First-principles data

r2SCAN+rVV10 gives C4H8CuN2O6 (P21/c) a cell volume V (Z = 2) of 430.1 Å³.